According to r2SCAN, cubic BiPd6Sc12 (space group No. 204) has a rigidity modulus of 25.5 GPa, a modulus of elasticity of 69.3 GPa, a negative ratio of transverse to axial strain of 0.36, a calculated density of 5.68 g cm⁻³, a bulk modulus under hydrostatic loading of 80.4 GPa and a universal anisotropy of 0.20.

At the r2SCAN level, tetragonal HgRuSc2 (space group No. 123) shows a rigidity modulus of 47 GPa and a modulus of elasticity of 124 GPa.

At the r2SCAN level, tetragonal Ga4Pd4Ba (space group No. 87) shows a rigidity modulus of 24.0 GPa, a modulus of elasticity of 66.5 GPa, a negative ratio of transverse to axial strain of 0.38, a calculated density of 7.94 g cm⁻³, a bulk modulus under hydrostatic loading of 94.9 GPa and a universal anisotropy of 1.2.

At the r2SCAN level, tetragonal Ga3AgPd4Ba2 (space group No. 115) shows a rigidity modulus of 17.4 GPa, a modulus of elasticity of 48.5 GPa, a negative ratio of transverse to axial strain of 0.39, a calculated density of 7.84 g cm⁻³, a bulk modulus under hydrostatic loading of 76.4 GPa and a universal anisotropy of 0.61.

At the r2SCAN level, Hf2BBi (space group P63/mmc) shows a rigidity modulus of 61.1 GPa, a modulus of elasticity of 156 GPa, a negative ratio of transverse to axial strain of 0.28, a calculated density of 12.5 g cm⁻³, a bulk modulus under hydrostatic loading of 118 GPa and a universal anisotropy of 0.08.

At the r2SCAN level, orthorhombic ZnPt2CaSr (space group No. 44) shows a rigidity modulus of 34.5 GPa, a modulus of elasticity of 90.5 GPa, a negative ratio of transverse to axial strain of 0.31, a calculated density of 8.75 g cm⁻³, a bulk modulus under hydrostatic loading of 78.0 GPa and a universal anisotropy of 0.35.

At the r2SCAN+U level, tetragonal CoSb2O6 (space group No. 136) shows a rigidity modulus of 98 GPa and a modulus of elasticity of 254 GPa.

At the r2SCAN level, cubic ordered Hf0.5Zr0.5Al2 (space group No. 216) shows a rigidity modulus of 106 GPa, a modulus of elasticity of 247 GPa, a negative ratio of transverse to axial strain of 0.17, a calculated density of 6.03 g cm⁻³, a bulk modulus under hydrostatic loading of 125 GPa and a universal anisotropy of 0.02.

At the r2SCAN level, Zr3NiPdAuAl3 (space group P-6) shows a rigidity modulus of 57.9 GPa, a modulus of elasticity of 153 GPa, a negative ratio of transverse to axial strain of 0.32, a calculated density of 7.61 g cm⁻³, a bulk modulus under hydrostatic loading of 146 GPa and a universal anisotropy of 1.5.

According to r2SCAN, tetragonal Mn2ZrSi2 (space group No. 139) has a rigidity modulus of 94.1 GPa, a modulus of elasticity of 235 GPa, a negative ratio of transverse to axial strain of 0.25, a calculated density of 5.90 g cm⁻³, a bulk modulus under hydrostatic loading of 156 GPa and a universal anisotropy of 0.78.

At the r2SCAN level, tetragonal Al5NbTi2 (space group No. 139) shows a rigidity modulus of 83 GPa and a modulus of elasticity of 204 GPa.

According to r2SCAN, Ba2Mg2SnSi (space group P4mm) has a rigidity modulus of 23.9 GPa, a modulus of elasticity of 58.3 GPa, a negative ratio of transverse to axial strain of 0.22, a calculated density of 4.22 g cm⁻³, a bulk modulus under hydrostatic loading of 34.4 GPa and a universal anisotropy of 0.44.

According to r2SCAN, monoclinic UDy4C4 (space group No. 12) has a rigidity modulus of 70 GPa and a modulus of elasticity of 174 GPa.

According to r2SCAN, orthorhombic Y4BSe3 (space group No. 65) has a rigidity modulus of 55 GPa and a modulus of elasticity of 133 GPa.

At the PBEsol level, hexagonal Ti5B4S3 (space group No. 187) shows a rigidity modulus of 172 GPa and a modulus of elasticity of 403 GPa.

According to r2SCAN+rVV10, monoclinic La5Se5S (space group No. 12) has a rigidity modulus of 30.5 GPa, a modulus of elasticity of 78.6 GPa, a negative ratio of transverse to axial strain of 0.29, a calculated density of 5.68 g cm⁻³, a bulk modulus under hydrostatic loading of 62.0 GPa and a universal anisotropy of 2.3.